Simulation summary

Task: estimate the MACE-MPA-0+D3(BJ) (machine-learned potential) result for monoclinic In2TeS4 [C2/m] (under biaxial strain of -2.25% in the (001) plane, other dimensions fixed).
Answer: lowest q = 0 optical phonon frequency ν_opt (minus sign if imaginary) 39.94 1/cm

Task: estimate the r²SCAN0 result for triclinic GaPt8Sr7OF47 [P1].
Answer: calculated energy band gap 4.6 eV